Simulation summary

| compound | symmetry | system | method | M_tot per cell [Bohr magnetons] | largest on-site spin moment [Bohr magnetons] |
|---|---|---|---|---|---|
| Mg2CuAs2O8 | P-1 | neutral O vacancy (site 1 of 4), 26-atom cell | DFT (PBEsol) | 2 | 0.616 |